Calculated properties

Compound & Space group & experimental value & Theory & Result \\
\hline
C13H10N2O3 & P-1 & - & r2SCAN+rVV10 & hull distance 308 meV per atom; crystal binding energy relative to isolated atoms 5.18 eV/atom; ρ$_{calc}$ 1.52 g/cm3 \\
CaCu$_2$(P$_2$O$_7$)$_2$ & P-1 & - & DFT (r2SCAN) & hull distance 84 meV per atom; crystal binding energy relative to isolated atoms 5.04 eV/atom; ρ$_{calc}$ 3.24 g/cm3 \\
Mn2SiO3(OH)2·H2O & Pca21 & density 3.2 g/cm³ (nchwaningite) & r2SCAN+U+rVV10 & hull distance 0.0 meV per atom; ρ$_{calc}$ 3.27 g/cm3 \\
LuWO$_4$ & P2/c & - & r2SCAN+U & hull distance 9 meV per atom; ρ$_{calc}$ 9.93 g/cm3 \\
K$_2$HgSiS$_4$ & C2 & - & r2SCAN+rVV10 & hull distance 21 meV per atom; crystal binding energy relative to isolated atoms 3.49 eV/atom; ρ$_{calc}$ 3.59 g/cm3; DFT+SOC formation energy -1.024 eV/atom \\
Y$_3$Mg$_2$CrS$_8$ & R-3m & - & DFT (r2SCAN) & hull distance 60 meV per atom; crystal binding energy relative to isolated atoms 4.97 eV/atom; ρ$_{calc}$ 3.19 g/cm3 \\
Tl$_2$Ag$_2$CdF$_6$ & C2/m & - & DFT (r2SCAN) & hull distance 61 meV per atom; crystal binding energy relative to isolated atoms 3.23 eV/atom; ρ$_{calc}$ 7.13 g/cm3; DFT+SOC formation energy -1.719 eV/atom \\
KNa2LiFe2Ti2Si8O24 & Cc & - & r2SCAN+U & hull distance 0.0 meV per atom; ρ$_{calc}$ 3.25 g/cm3 \\
chromium(III) phosphate (CrPO$_4$) & P-1 & - & r2SCAN+U & hull distance 73 meV per atom; ρ$_{calc}$ 3.32 g/cm3 \\
GdAuO$_3$ & Pbcm & - & DFT (r2SCAN) & hull distance 0.0 meV per atom; crystal binding energy relative to isolated atoms 5.23 eV/atom; ρ$_{calc}$ 9.70 g/cm3; DFT+SOC formation energy -2.054 eV/atom \\
GeNTe & Cm & - & r2SCAN+rVV10 & hull distance 173 meV per atom; crystal binding energy relative to isolated atoms 3.76 eV/atom; ρ$_{calc}$ 4.01 g/cm3; DFT+SOC formation energy 0.035 eV/atom \\
Na$_2$Hg$_2$PoO$_6$ & C2/m & - & DFT (r2SCAN) & hull distance 22 meV per atom; crystal binding energy relative to isolated atoms 2.98 eV/atom; ρ$_{calc}$ 7.03 g/cm3; DFT+SOC formation energy -0.896 eV/atom \\
Ba$_4$Cu & Pm-3m & - & DFT (r2SCAN) & hull distance 57 meV per atom; crystal binding energy relative to isolated atoms 2.37 eV/atom; ρ$_{calc}$ 3.66 g/cm3 \\
KNa$_2$IrO$_4$ & I-4 & - & DFT (r2SCAN) & hull distance 101 meV per atom; crystal binding energy relative to isolated atoms 4.02 eV/atom; ρ$_{calc}$ 4.76 g/cm3; DFT+SOC formation energy -1.341 eV/atom; spin-orbit-corrected cohesive energy E$_{coh}$ 3.94 eV/atom \\
Sr$_2$EuTe$_3$ & P-3m1 & - & r2SCAN+rVV10 & hull distance 5 meV per atom; crystal binding energy relative to isolated atoms 4.31 eV/atom; ρ$_{calc}$ 5.42 g/cm3; DFT+SOC formation energy -2.003 eV/atom \\
Na$_2$BaAg$_2$Sb$_2$ & R-3m & - & r2SCAN+rVV10 & hull distance 5 meV per atom; crystal binding energy relative to isolated atoms 2.98 eV/atom; ρ$_{calc}$ 5.57 g/cm3; DFT+SOC formation energy -0.630 eV/atom \\